Computed values

stannite Cu2ZnSiTe4 (space group I-42m) was studied in SCAN+rVV10, where its unit cell volume equals 414.4 Å³ and its number of formula units Z equals 2.
La2Ni2AlSi (space group P4mm) was studied in AM05, where its unit cell volume (Z = 1) equals 120.9 Å³.
Within PBEsol, AlRuBi2O6 (space group R-3, No. 148) is found to have a unit cell volume (hexagonal axes, 30 atoms) of 344.2 Å³.
Within r2SCAN, RuDy2Ge2 (space group C2/m, No. 12) is found to have a unit cell volume of 409.0 Å³, a number of formula units Z of 4 and a volume per atom of 20.45 Å³.
Within HSE06, Fe2GeO5 (space group P2/m, No. 10) is found to have a unit cell volume of 392.6 Å³ and a number of formula units Z of 4.
V2PdBr6 (space group P-31m, No. 162) was studied in r2SCAN+U+rVV10, where its unit cell volume equals 229.8 Å³ and its number of formula units Z equals 1.
Within r2SCAN, LaTiN2 (space group Pmmn) is found to have a unit cell volume (8 atoms) of 111.9 Å³.
Within PET-OMat-S+D3(BJ) (machine-learned potential), Mg5HgS3Se3 (space group P3m1, No. 156) is found to have a unit cell volume of 295.5 Å³ and a number of formula units Z of 1.
Ni5Eu2C3 (space group P4/mbm, No. 127) was studied in PBE+U, where its unit cell volume (Z = 2) equals 277.2 Å³.
Within PBE+D3, Al2MgN2 (space group R-3m, No. 166) is found to have a unit cell volume (hexagonal axes) of 169.0 Å³ and a number of formula units Z of 3.
FeCeGe3 (space group I4mm, No. 107) was studied in LDA, where its unit cell volume equals 172.7 Å³ and its number of formula units Z equals 2.
Within r2SCAN, Be4ON2 (space group Fd-3m, No. 227) is found to have a unit cell volume (Z = 8) of 387.5 Å³.
Within r2SCAN+U, CaFeP2O7 (space group P-1) is found to have a unit cell volume (22 atoms) of 254.1 Å³ and a volume per atom of 11.55 Å³.
Within optB88-vdW, Al2CuAgTe4 (space group I-4, No. 82) is found to have a unit cell volume of 483.9 Å³, a number of atoms in the cell of 16 and a volume per atom of 30.24 Å³.
GeSi3 (space group Pmma, No. 51) was studied in WC, where its unit cell volume equals 168.4 Å³, its number of formula units Z equals 2 and its volume per atom equals 21.06 Å³.
SbInO3 (space group Pnma) was studied in PET-OMat-S (machine-learned potential), where its unit cell volume equals 277.7 Å³, its number of formula units Z equals 4 and its volume per atom equals 13.89 Å³.